DFT results

dihafnium nitride (space group R-3m) by DFT-r2SCAN → unit-cell volume (hexagonal axes) 139.5 Å³, number of atoms in the cell 9
NaTlTe2 (space group I-4m2) by DFT-r2SCAN → unit-cell volume (Z = 2) 257.7 Å³
ZrTi3S8 (space group Cm) by DFT-PBEsol → unit-cell volume 486.6 Å³, number of atoms in the cell 24
B5N4As (space group I-4) by GFN1-xTB (tight binding) → unit-cell volume (20 atoms) 145.0 Å³
Ag2Al (space group P-62m) by DFT-r2SCAN → unit-cell volume (Z = 3) 148.0 Å³
Y4SeS2 (space group R-3m) by DFT-PBEsol → unit-cell volume (hexagonal axes) 488.1 Å³, number of formula units Z 3, volume per atom 23.24 Å³
AgBC4N4 (space group P-43m) by DFT-r2SCAN → unit-cell volume (10 atoms) 188.8 Å³
Nb2Cu (space group P4/nmm) by DFT-PBEsol → unit-cell volume (Z = 2) 94.19 Å³